We ran HSE06 hybrid DFT on In3Al3N2As4 (P3m1) (remark: without LO-TO splitting) and found that its highest-frequency Γ mode without LO–TO splitting is 738 cm^-1. When BaBiFS2 (P4/nmm, No. 129) is calculated with r²SCAN+rVV10 (remark: has imaginary modes; without LO-TO splitting), the highest-frequency Γ mode without LO–TO splitting is 371 cm^-1.